Calculated properties

Crystal & Space group & Theory & Plasma frequency [eV] & Rms Fermi velocity [×10⁵ m/s] & Resistivity times mean free path [×10⁻¹⁶ Ω m²] & Lowest plasma frequency [eV] & Highest plasma frequency [eV] & Resistivity times mean free path along best axis [×10⁻¹⁶ Ω m²] \\
\hline
Au$_{5}$Pt$_{5}$Ba$_{2}$ & No. 47 & r²SCAN & 3.89 & 5.57 & 20.4 & 3.21 & 4.71 & 16.0 \\